{"formula": "ordered W0.25Mo0.75", "sg": "P2/m", "xc": "PET-OMat-S (machine-learned potential)", "unit-cell volume [Å³]": 63.55, "number of atoms in the cell": 4}
{"formula": "ZrB12", "sg": "Fm-3m", "xc": "r2SCAN+SOC", "conventional cell volume [Å³]": 403.9, "number of atoms in the cell": 52}